| Compound | Space group | Case | expt. | Theory | Remark | Result |
|---|---|---|---|---|---|---|
| Ba2SiSe5 | Cm, monoclinic | - | - | r2SCAN+rVV10 and r2SCAN | - | (e31,f²/ε)_max 4.7 GPa |
| AgBiF4 | I41/amd, tetragonal | - | - | DFT (PBEsol) | - | lowest optical-branch frequency at the BZ center (negative for an imaginary mode) 53.66 cm⁻¹; direction-averaged optical dielectric constant 3.502; directionally averaged long-wavelength refractive index 1.871; linear birefringence (e-ray index minus o-ray index) 0.028 |
| LaMnSbO(110) slab | P4/nmm, tetragonal | terminated by half a plane of MnO over LaSb | - | r2SCAN meta-GGA | - | isotropic surface stress f (tensile positive) 0.4 N/m |
| MgCdCoAs2O8 | P1 | - | - | HSE06 hybrid DFT | - | largest single-site spin moment (m_max) 2.731 Bohr magnetons |
| Sc3Bi2Te | C2/m, monoclinic | - | - | r2SCAN+rVV10 | - | elastic modulus c11 116 GPa; elastic modulus c12 35.4 GPa; elastic modulus c13 48.1 GPa; elastic modulus c22 117 GPa; elastic modulus c23 48.3 GPa; elastic modulus c33 103 GPa |
| C9H20LiN3O2S | P-1, triclinic | - | - | r2SCAN+rVV10 | - | shear modulus 4.4 GPa; Young's modulus 11.6 GPa; Poisson's ratio 0.30; ρ 1.25 g/cm^3; hydrostatic bulk modulus 9.7 GPa; Ranganathan–Ostoja-Starzewski anisotropy index 1.3 |
| Ag2MnS3 | Cc | - | - | r2SCAN meta-GGA | without LO-TO splitting | highest optical phonon frequency at Γ 372 cm⁻¹ |
| SrCa2O3 | P-3m1, trigonal | Ca monovacancy | - | r2SCAN with HSE06 band edges | - | emission FWHM at 300 K for electron capture in charge state -1 0.60 eV |
| C10H11N3O2S | Cc | - | - | r2SCAN+rVV10 | - | energy separation between the two highest valence bands 0.00 eV |
| La4Co2Rh | I-42d, tetragonal | - | - | r2SCAN meta-GGA | - | absorptive part of the interband relative permittivity at 0.5 eV 55; absorptive part of the interband relative permittivity at 0.75 eV 55; absorptive part of the interband relative permittivity at 1 eV 43; absorptive part of the interband relative permittivity at 1.25 eV 42; absorptive part of the interband relative permittivity at 1.5 eV 40; absorptive part of the interband relative permittivity at 2 eV 28 |
| lithium potassium tungstate (KLiWO4) | I-4, tetragonal | - | - | DFT-LDA | doubtful: it relaxed to a cell whose proportions differ from the given one's by over 8% | lowest optical-branch frequency at the BZ center (negative for an imaginary mode) 134.0 cm⁻¹ |
| Lu2SiO5(10-1) on a GdInO3(10-10) substrate | - | - | - | r2SCAN+rVV10 | - | interface separation energy 2.40 J/m²; shortest nearest-neighbour distance across the interface 2.13 angstrom; interface dipole barrier 1.47 eV |
| TiNiSb | F-43m, cubic | - | - | r2SCAN meta-GGA | - | mean Ti on-site force constant 114 N/m; mean Ni on-site force constant 106 N/m; mean Sb on-site force constant 172 N/m |
| FePt2Ga | P4/mmm, tetragonal | - | - | PET-OMat-S (machine-learned potential) | - | formation enthalpy -0.37 eV atom⁻¹ |
| LaCu2Zn2 | I4/mmm, tetragonal | - | - | r2SCAN meta-GGA | - | absorptive part of the interband relative permittivity at 3 eV 7.7; absorptive part of the interband relative permittivity at 5 eV 5.4 |
| 2D layered perovskite cesium antimony iodide | - | r2SCAN+rVV10 optimized structure | - | LC-ωPBE | - | calculated smallest direct gap 5.59 eV |
| Ag2HgSiSe2S2 | C2 | - | - | r2SCAN meta-GGA | signs depend on the cell's orientation | lattice-mediated part of the Pockels coefficient r43 7.81 pm/V; lattice-mediated part of the Pockels coefficient r32 7.60 pm/V; lattice-mediated part of the Pockels coefficient r22 3.15 pm/V; lattice-mediated part of the Pockels coefficient r52 2.43 pm/V; lattice-mediated part of the Pockels coefficient r41 1.65 pm/V; lattice-mediated part of the Pockels coefficient r63 1.48 pm/V |
| VOs | Pm-3m | - | - | BLYP | - | V/N 14.4 Å³ per atom |
| β-(AlxGa1−x)2O3 (x = 0.25)/β-Al0.5In0.25Ga1.25O3 heterostructure on a (010) β-Ga2O3 substrate | - | - | - | a dielectric-dependent hybrid + SOC | this method failed a lab check: barrier for holes | VBO (β-Al0.5Ga1.5O3 − β-Al0.5In0.25Ga1.25O3) -0.034 eV |
| Sr9B8O7N12 | Pm, monoclinic | - | - | HSE06 hybrid DFT | - | calculated smallest direct gap 1.68 eV |
| Ge7Si25 | P1, triclinic | - | - | r2SCAN meta-GGA | - | maximum polar LO phonon wavenumber 506 cm⁻¹ |
| Rh4Pt5(100) slab | I4/mmm, tetragonal | t_film = 8.2 Å | - | HSE06 hybrid DFT | doubtful: the k-mesh, or the interpolation on it, may be too coarse | density of states within about 0.2 eV of the Fermi energy 0.921 states/eV per atom |
| ordered Sn0.25Ge0.75 | R3m, rhombohedral | 1 GPa | - | r2SCAN meta-GGA | - | (V − V0)/V0 -1.576 % |
| mercury telluride (HgTe) | Pnma, orthorhombic | - | HgTe (F-43m): cohesive energy = 71.7 kcal/mol; HgTe (coloradoite, F-43m): density = 8.0855 g/cm³ (X-ray) | r2SCAN+rVV10 | - | ρ 8.41 g/cm^3; energy relative to competing phases 71 meV atom⁻¹; atomization energy per atom 1.71 eV atom⁻¹ |